tetragonal Cu3 Ni1 Y4 in No. 123 was studied in PBEsol, where its lowest zone-center optical phonon frequency (negative if imaginary) equals 52.06 cm^-1, its ab-plane electron-phonon resistivity at 300 K equals 20.99 μΩ cm, its phonon-induced electrical resistivity in the c direction at 300 K equals 23.27 μΩ cm, its λ equals 0.430 and its electronic mean free path ℓ at 300 K equals 5.212 nm.
orthorhombic Be1 Cd2 O3 in No. 44 was studied in PET-OMat-S (machine-learned potential), where its lowest zone-center optical phonon frequency (negative if imaginary) equals 70.79 cm^-1.
Within r2SCAN, BeCd3Se4 in I-42m is found to have a lowest zone-center optical phonon frequency (negative if imaginary) of 50.14 cm^-1, a mean phonon thermal conductivity κ_ph at a temperature of 300 K of 5.258 W m⁻¹ K⁻¹, a κ_lat ⊥ c at 300 K of 5.465 W m⁻¹ K⁻¹, a lattice thermal conductivity κ_L along c at 300 K of 4.845 W m⁻¹ K⁻¹ and an orientation-averaged phonon thermal conductivity at 300 K for isotopically pure material of 5.416 W m⁻¹ K⁻¹.
Within HSE06, tetragonal diplatinum silicide (+2.4% (100) biaxial strain) is found to have a lowest zone-center optical phonon frequency (negative if imaginary) of 125.1 cm^-1.